According to DFT-r2SCAN, HfTiRu in Imma, #74 has a hull distance of 69 meV/atom, a cohesive energy Ec of 6.29 eV atom⁻¹, a total density of states (TDOS) at EF of 0.86 per eV per atom, a bare Sommerfeld coefficient of 6.06 mJ/(mol K²), a volumetric mass density of 10.6 g/cm³ and a formation energy E_f calculated with spin–orbit coupling (SOC) of -0.516 eV atom⁻¹.